Calculated properties

Calculations on C10H8N2S2 (P21/c) with r2SCAN+rVV10 yield a cell volume of 459.5 Å³ and a number of atoms in the cell of 44.
Calculations on Ga2Si2O7 (P-1) with r2SCAN yield a cell volume (Z = 1) of 121.0 Å³.
Calculations on TlGaSeTe (P-6m2) with optB88-vdW yield a cell volume (8 atoms) of 253.6 Å³ and a volume per atom of 31.70 Å³.
With SG4, we obtain for IrPt2Al4 (C2/m) a cell volume (Z = 2) of 210.5 Å³.
With LDA, we obtain for BaAuO2 (C2/m) a cell volume of 272.6 Å³ and a number of formula units Z of 4.
With r2SCAN, we obtain for NpOTe (P4/nmm) a cell volume of 137.3 Å³ and a number of atoms in the cell of 6.
Calculations on ordered Cd0.8Zn0.2Te (I-4) with r2SCAN yield a cell volume of 674.6 Å³ and a number of atoms in the cell of 20.
Calculations on LiCaCl3 (R3c) with optB88-vdW yield a cell volume (hexagonal axes, Z = 6) of 692.3 Å³.
With BEEF-vdW, we obtain for Sb2S3 (P21/c) a cell volume of 602.1 Å³ and a number of atoms in the cell of 20.
With r2SCAN, we obtain for KVO2(IO3)2·H2O (P212121) a cell volume of 846.6 Å³, a number of atoms in the cell of 60 and a volume per atom of 14.11 Å³.
Calculations on Sr4P2Se (Fd-3m) with r2SCAN+rVV10 yield a cell volume of 2061 Å³ and a number of atoms in the cell of 56.
With PBEsol, we obtain for Cs2SnBrI5 (I4mm) a cell volume of 754.8 Å³, a number of atoms in the cell of 18 and a volume per atom of 41.93 Å³.
With r2SCAN, we obtain for Ti3Ru2 (P4/mmm) a cell volume of 149.4 Å³ and a number of atoms in the cell of 10.
Calculations on Sn12Ge3IrO31F (Fmm2) with HSE06 yield a cell volume (Z = 4) of 2204 Å³.
With PBEsol+D3, we obtain for chalcopyrite AuInTe2 a cell volume of 519.9 Å³ and a number of atoms in the cell of 16.
Calculations on ordered Cd0.5Zn0.5Se0.25Te0.75 (R3m) with HSE06 yield a cell volume (hexagonal axes) of 734.3 Å³ and a number of atoms in the cell of 24.